First-principles data

[rev-vdW-DF2] D03 triiron aluminide: unit cell dimension a = 5.701 Å [experimental value: a = 5.78 Å (DO3, given for 25-35 at.% Al)]